At the GGA-PBEsol level, cubic Pt₂YLi [No. 225] shows a volume of 17 Å³/atom.